DFT results

According to DFT (r2SCAN), Hf₂ZrPd₃Zn₆ in Imm2, no. 44 has a conventional cell volume of 381.1 Å³ and a number of atoms in the cell of 24.